La2Pt5Zn3 [Ibam, no. 72] was studied in DFT-r2SCAN, where its nearest-neighbour bond length d(Pt–Zn) equals 2.50 Å and its nearest-neighbour bond length d(La–Pt) equals 3.04 Å.

Ca3Fe2TiO8 [P2_1, no. 4] was studied in r2SCAN+U, where its nearest-neighbour bond length d(Fe–O) equals 1.85 Å, its nearest-neighbour bond length d(Ti–O) equals 1.86 Å and its nearest-neighbour bond length d(Ca–O) equals 2.28 Å.

Bi2O2(SO4) [C2/c, no. 15] was studied in DFT-r2SCAN, where its nearest-neighbour bond length d(S–O) equals 1.48 Å and its nearest-neighbour bond length d(Bi–O) equals 2.24 Å.

Ba5In [C2/m, no. 12] was studied in DFT-r2SCAN, where its nearest-neighbour bond length d(Ba–In) equals 3.62 Å and its Ba–Ba nearest-neighbor distance equals 4.07 Å.